{"formula": "BaSrAg2Au2Sn2Se8", "sg": "P2", "case": "-2% (001) biaxial strain", "xc": "HSE06 hybrid DFT", "distance from Se to its farthest first-shell neighbor [angstrom]": 2.560, "lattice strain perpendicular to the (001) planes [%]": 3.277}
{"formula": "W2MoReSe8", "sg": "Imm2", "case": "+3% biaxial strain in the (010) plane", "xc": "r2SCAN+D3(BJ)", "distance from Se to its farthest first-shell neighbor [angstrom]": 2.586, "lattice strain perpendicular to the (010) planes [%]": -1.713}